[HSE06 hybrid DFT] Ga3AlP2As2 (Pmm2, No. 25): computed bandgap energy = 1.89 eV
[HSE06 hybrid DFT] BaFe2AsN2 (P2_1/m, No. 11): computed bandgap energy = 0.00 eV
[DD-RSH-CAM with spin-orbit coupling] Pb3V2O8 (R-3m, No. 166): computed bandgap energy = 4.63 eV
[r2SCAN meta-GGA] ordered Ba0.25Sr0.75Au (Im-3m, No. 229): computed bandgap energy = 0.00 eV
[HSE06 hybrid DFT] TaMo, (001) film, approximately 11 Å thick, {110} in cubic notation, with tungsten replacing the outermost tantalum: computed bandgap energy = 0.00 eV
[HSE06 hybrid DFT] NiPdZn10 (Imm2, No. 44), uniaxially strained by +1.5% along [010]: computed bandgap energy = 0.00 eV
[HSE06 hybrid DFT] CsCrF3 (I4/mcm, No. 140): computed bandgap energy = 4.38 eV
[HSE06 hybrid DFT] V2S (P4/nmm, No. 129): computed bandgap energy = 0.00 eV
[HISS+SOC] Sr2AlO3H (I4mm), +3% biaxial strain in the (110) plane: computed bandgap energy = 5.89 eV
[HSE06 hybrid DFT] PdSi64 (P-43m, No. 215): computed bandgap energy = 1.12 eV
[HSE06 hybrid DFT] Cs2AgPuBr6 (P-3m1, No. 164): computed bandgap energy = 3.30 eV
[HSE06 hybrid DFT] CsHO (Cmc21): computed bandgap energy = 5.26 eV
[GW (G0W0@r2SCAN)] MoTeSe (R3m, No. 160): computed bandgap energy = 1.05 eV
[HSE06 hybrid DFT] CsFeScF6 (C2, No. 5): computed bandgap energy = 4.09 eV
[HSE06 hybrid DFT] SrPtIrO6 (P312): computed bandgap energy = 1.41 eV
[HSE06 hybrid DFT] LaRu2CP (Cmcm, No. 63): computed bandgap energy = 0.00 eV